Bi₂TeS₂ [R3m, No. 160], tellurium monovacancy (V_Te), under the most favorable growth conditions for the defect; r²SCAN+rVV10 with HSE06 band edges (remark: further charges may be stable); formation energy (E_F = E_g/2) 0.67 eV
Ca2FeN2 [C2/m]; r²SCAN; spacing between the uppermost valence band and the next one of like spin 0.29 eV
BiIrP [P2₁/c, No. 14], positive charge carriers (holes); r²SCAN + SOC (remark: The undoped crystal's own electrons and holes change the coefficient by 10 μV/K or more up to 10¹⁸ per cm³ at 300 K, up to 10¹⁹ at 600 K and up to 10²⁰ at 900 K, and the second set's often at heavier doping and lower temperature too. Those values, of which some even have their sign reversed, hang on the gap, and on giving electrons and holes the same relaxation time. r2SCAN usually makes a gap too narrow. HSE06 gives these bands a gap of 0.44 eV); thermoelectric power (TEP) at 600 K with doping of 1e+18 per cubic centimetre 40 μV/K; thermoelectric power (TEP) at 600 K with doping of 1e+19 per cubic centimetre 181 μV/K; thermoelectric power (TEP) at 600 K with doping of 1e+20 per cubic centimetre 230 μV/K; thermoelectric power (TEP) at 600 K with doping of 1e+21 per cubic centimetre 85 μV/K
WAlO₄ [C2/m, No. 12], temperature: 600 K; r²SCAN+U; median speed of heat-carrying phonons along the highest-κ direction 3.4 km/s; median heat-carrier lifetime in the most thermally conductive direction 4.9 ps
CdMgGeCl₆ [P4₂nm, No. 102]; r²SCAN+rVV10; m_e* (∥ ab) 0.69 m₀; electron effective mass along the c axis 25 m₀
CaAgSe₂O₆ [C2/c, No. 15]; r²SCAN; bulk modulus K 51 GPa
Ag6SnF12 [R-3]; r²SCAN; Ag-projected mean phonon frequency 100 cm^-1; Sn-projected mean phonon frequency 211 cm^-1; F-projected mean phonon frequency 230 cm^-1
Cr₂Se₂ClI [Pmm2, No. 25]; r²SCAN+rVV10; cell volume per atom 24.3 Å³/atom
CuNiSr₂As₂ [P6̄m2, No. 187]; GGA-PBEsol; density of states within about 0.2 eV of the Fermi energy 0.472 states/eV per atom; arithmetic mean of the Voigt and Reuss shear moduli 41.32 GPa; VRH Young's modulus 103.7 GPa; elastic constant C11 150.0 GPa; elastic constant C12 59.84 GPa; elastic constant C13 34.71 GPa
PbGe3SSe3 [Cm]; PET-OMat-S (machine-learned potential); bulk modulus K 31 GPa
InNa₃Cl₆ [P3̄1c, No. 163], conduction-band electrons; HSE06 + SOC; thermoelectric power (TEP) at 300 K with doping of 1e+18 per cubic centimetre -448 μV/K; thermoelectric power (TEP) at 300 K with doping of 1e+19 per cubic centimetre -256 μV/K; thermoelectric power (TEP) at 300 K with doping of 1e+20 per cubic centimetre -99 μV/K; thermoelectric power (TEP) at 300 K with doping of 1e+21 per cubic centimetre -15 μV/K
Fe₃PaB₄O₁₂ [P1, No. 1]; r²SCAN+U; enthalpy of formation -2.49 eV atom⁻¹
ScMgPdIn [F-43m]; r²SCAN; lightness in the CIE L*a*b* color space 75; a* 5; b* value 14; C*_ab 15
La2Pd9Al [Cmmm]; r²SCAN; lightness in the CIE L*a*b* color space 81; a* 2; b* value 3; C*_ab 3
AlSr₂BaO₄F [I4/mcm, No. 140], aluminum monovacancy (V_Al); r²SCAN with HSE06 band edges; ε(+3/+2) − E_v 0.41 eV; E_c − ε(+3/+2) 5.71 eV; ε(+2/+1) − E_v 1.05 eV; E_c − ε(+2/+1) 5.07 eV; ε(+1/0) − E_v 1.37 eV; E_c − ε(+1/0) 4.75 eV
Al₂Co₃W [P4/mmm, No. 123]; MS2 (remark: doubtful: it includes the strain energy of another functional's geometry); enthalpy of formation -0.39 eV atom⁻¹